Simulation summary

| crystal | space group | system | functional | result |
|---|---|---|---|---|
| tetragonal NbSiO₄ | No. 141 | - | DFT (r2SCAN) | ΔE_f -2.8 eV/atom |
| orthorhombic LiBi₃O₄At₂(110) surface | No. 38 | 4.0 Å thick film | PET-MAD-S 1.6+D3(BJ) (machine-learned potential) | surface energy 0.5 J m⁻² |